Calculated properties

Formula & Symmetry & Theory & Result \\
\hline
vacancy-ordered double perovskite Cs2SnBr6 & Fm-3m & r²SCAN+D3 & unit-cell volume 1274 Å³; number of atoms in the cell 36 \\
TaMo3As4 & Cmc21 & PET-MAD-S 1.6 (machine-learned potential) & unit-cell volume (Z = 4) 536.3 Å³ \\
IrCuAl2 & Cmme & HSE06 hybrid DFT & unit cell volume (16 atoms) 212.9 Å³ \\
Pb$_{5}$STe$_{4}$ & I4/mmm & GGA-PBEsol & volume of the unit cell 639.7 Å³; number of atoms in the cell 20 \\
Sr$_{3}$SSe$_{2}$ & P$\bar{3}$m1 & MACE-MPA-0+D3(BJ) (machine-learned potential) & cell volume V (Z = 1) 173.9 Å³ \\
Cd$_{3}$Zn$_{2}$S$_{4}$Se & R3m & r2SCAN meta-GGA & unit cell volume (hexagonal axes) 707.8 Å³; number of formula units Z 3 \\
CoGaSn$_{2}$Sb$_{3}$ & Pmmm & r²SCAN+rVV10 & conventional cell volume (7 atoms) 164.6 Å³; volume per atom 23.51 Å³ \\
Ta$_{3}$WMo$_{2}$ & P4/mmm & SevenNet-0 (machine-learned potential) & cell volume V (6 atoms) 102.0 Å³ \\
SnGe7C4 & P3m1 & HSE06 hybrid DFT & cell volume V 190.3 Å³; number of formula units Z 1; volume per atom 15.86 Å³ \\
Li$_{4}$P$_{2}$O$_{7}$ & P$\bar{1}$ & HSE06 hybrid DFT & volume of the unit cell (Z = 2) 286.3 Å³ \\
Na2HgSn & Cmcm & r²SCAN+rVV10 & unit cell volume (Z = 4) 442.7 Å³; volume per atom 27.67 Å³ \\
Rb2Na4Ag2SO3 & Pm & GGA-PBEsol & cell volume V 255.5 Å³; number of formula units Z 1; volume per atom 21.29 Å³ \\
PtAgRu$_{3}$ & R3m & GGA-PBE & unit cell volume (hexagonal axes) 223.5 Å³; number of atoms in the cell 15; volume per atom 14.90 Å³ \\
Ir$_{2}$CS & P6$_{3}$/mmc & r2SCAN meta-GGA & conventional cell volume 103.2 Å³; number of atoms in the cell 8; volume per atom 12.90 Å³ \\
Ni$_{2}$SnO$_{4}$ & Fd$\bar{3}$m & r²SCAN+U & volume of the unit cell 625.0 Å³; number of formula units Z 8 \\
cubic Mg$_{2}$Ge & - & r²SCAN+D4 & cell volume V 255.6 Å³; number of formula units Z 4; volume per atom 21.30 Å³ \\
CsLi$_{2}$MnO$_{4}$ & R3m & r²SCAN+U & unit cell volume (hexagonal axes, 48 atoms) 767.0 Å³ \\
Pt$_{2}$RhGe & Cmcm & r2SCAN meta-GGA & cell volume V (Z = 4) 252.6 Å³ \\
KSrReH$_{9}$ & Pnma & r2SCAN meta-GGA & cell volume (48 atoms) 517.9 Å³ \\
MgTe & R3m & r²SCAN+D4 & cell volume (hexagonal axes) 802.2 Å³; number of formula units Z 12 \\
fluorite-type PtGa$_{2}$ & Fm$\bar{3}$m & DFT-LDA & conventional cell volume 203.2 Å³; number of formula units Z 4; volume per atom 16.93 Å³ \\
Mo$_{4}$C$_{3}$ & R$\bar{3}$m & OFR2 & unit-cell volume (hexagonal axes, Z = 3) 238.7 Å³ \\
Y$_{5}$NiTe$_{4}$ & I4/m & WC & unit cell volume 538.8 Å³; number of atoms in the cell 20 \\
MgCdZn2Se4 & Amm2 & GGA-PBEsol & volume of the unit cell 417.0 Å³; number of formula units Z 2 \\
MgZnO$_{2}$ & C2/m & GGA-PBEsol & unit-cell volume 229.1 Å³; number of atoms in the cell 24 \\
apatite Ca$_{5}$(PO$_{4}$)$_{3}$F & - & rVV10 & volume of the conventional unit cell 531.3 Å³; number of formula units Z 2; volume per atom 12.65 Å³ \\
LiRu7 & P-3m1 & r2SCAN meta-GGA & cell volume (16 atoms) 220.3 Å³ \\
TaAl & P$\bar{6}$m2 & GGA-PBEsol & unit cell volume (Z = 1) 33.59 Å³ \\
Sr$_{2}$InSn & P2$_{1}$/m & r2SCAN meta-GGA & volume of the unit cell 285.1 Å³; number of atoms in the cell 8 \\
SiC & R$\bar{3}$m & GGA-PBEsol & cell volume (hexagonal axes) 131.6 Å³; number of atoms in the cell 12 \\
VF$_{4}$ & P2$_{1}$/c & r²SCANh & unit cell volume 127.6 Å³; number of atoms in the cell 10; volume per atom 12.76 Å³ \\
La$_{3}$Ni$_{4}$Ga$_{2}$ & C2/m & GGA-PBEsol & unit cell volume (18 atoms) 340.0 Å³; volume per atom 18.89 Å³ \\